First-principles data

Q: What does DD-RSH-CAM give for a substitutional magnesium impurity at the scandium site (Mg(Sc)) in scandium orthoaluminate perovskite (remark: further charges may be stable)?
A: The (+1/0) defect level above the top of the valence band is 1.35 eV, the (+1/0) defect level below the bottom of the conduction band is 6.89 eV, the (0/-1) defect level above the top of the valence band is 1.44 eV and the (0/-1) defect level below the bottom of the conduction band is 6.80 eV.

Q: What does DFT-HSE06 give for a protactinium vacancy defect (Vac(Pa)) in cubic PaRbS3 [Pm-3m, #221]?
A: The (+1/0) defect level above the top of the valence band is 0.53 eV, the (+1/0) defect level below the bottom of the conduction band is 1.59 eV, the (0/-1) defect level above the top of the valence band is 0.64 eV, the (0/-1) defect level below the bottom of the conduction band is 1.49 eV, the (-1/-5) defect level above the top of the valence band is 1.03 eV and the (-1/-5) defect level below the bottom of the conduction band is 1.09 eV.

Q: What does DFT-HSE06 give for a selenium vacancy defect (Vac(Se)) in monoclinic Se8Sn2Zr3 [C2/m, #12] (Wyckoff position 4i (0.38, 0, 0.56)) (remark: further charges may be stable)?
A: The (+2/+1) defect level above the top of the valence band is 0.90 eV, the (+2/+1) defect level below the bottom of the conduction band is 0.00 eV, the (+1/0) defect level above the top of the valence band is 0.90 eV and the (+1/0) defect level below the bottom of the conduction band is 0.00 eV.

Q: What does DFT-HSE06 give for a native germanium interstitial (Ge(i)) in orthorhombic CaGe2O5 [Pbam, #55] (remark: further charges may be stable)?
A: The (+4/+2) defect level above the top of the valence band is 2.68 eV, the (+4/+2) defect level below the bottom of the conduction band is 2.20 eV, the (+2/0) defect level above the top of the valence band is 3.54 eV and the (+2/0) defect level below the bottom of the conduction band is 1.34 eV.

Q: What does r2SCAN+rVV10 with HSE06 band edges give for a substitutional chromium impurity at the copper site (Cr(Cu)) in monoclinic Al2Cu2SeTe3 [C2, #5]?
A: The (+1/0) defect level above the top of the valence band is 0.58 eV and the (+1/0) defect level below the bottom of the conduction band is 1.46 eV.

Q: What does DD-RSH-CAM give for interstitial iron (Fe(i)) in cubic scandium sesquioxide [Ia-3, #206] (remark: further charges may be stable)?
A: The (+1/0) defect level above the top of the valence band is 6.58 eV and the (+1/0) defect level below the bottom of the conduction band is 0.71 eV.

Task: estimate the r2SCAN with HSE06 band edges result for a gallium vacancy defect (Vac(Ga)) in monoclinic GaLiO6Si2 [C2/c, #15] (remark: The perfect crystal gains by a distortion that a defect or a carrier set off in another calculation, so it is probably unstable at 0 K, and these numbers are for the undistorted form).
Answer: (-2/-3) defect level above the top of the valence band 3.58 eV and (-2/-3) defect level below the bottom of the conduction band 2.94 eV

Q: What does DD-RSH-CAM give for a bromine vacancy defect (Vac(Br)) in trigonal Br7Nb3S [P3m1, #156] (3d position, fractional coordinates 0.5, 0.5, 0.23)?
A: The (+1/0) defect level above the top of the valence band is 1.45 eV, the (+1/0) defect level below the bottom of the conduction band is 0.59 eV, the (0/-1) defect level above the top of the valence band is 1.53 eV and the (0/-1) defect level below the bottom of the conduction band is 0.50 eV.

Task: estimate the DFT-HSE06 result for S vacancy in AgCuCdSiS4 [I-4].
Answer: (+2/0) defect level above the top of the valence band 0.42 eV, (+2/0) defect level below the bottom of the conduction band 1.70 eV, (0/-1) defect level above the top of the valence band 1.97 eV and (0/-1) defect level below the bottom of the conduction band 0.15 eV

Q: What does DFT-r2SCAN give for As on N's site next to B on Ga's site in wurtzite GaN [P63mc] (remark: As_N–B_Ga(+4) may not be converged)?
A: The (+4/+2) defect level above the top of the valence band is -0.39 eV.

Q: What does DFT-HSE06 give for Ru on Nb's site in amorphous Nb2O5 (mean over sites) (remark: this method failed its lab check; a learned potential made the glass)?
A: The (+1/0) defect level above the top of the valence band is 1.84 eV, the (+1/0) defect level below the bottom of the conduction band is 2.47 eV, the (0/-1) defect level above the top of the valence band is 2.60 eV, the (0/-1) defect level below the bottom of the conduction band is 1.71 eV, the (-1/-2) defect level above the top of the valence band is 3.15 eV and the (-1/-2) defect level below the bottom of the conduction band is 1.16 eV.

Q: What does r2SCAN with HSE06 band edges give for P on Si's site in Cu2CdSiTeSe3 [Cm]?
A: The (+1/0) defect level above the top of the valence band is 0.92 eV, the (+1/0) defect level below the bottom of the conduction band is 0.45 eV, the (0/-1) defect level above the top of the valence band is 1.29 eV and the (0/-1) defect level below the bottom of the conduction band is 0.08 eV.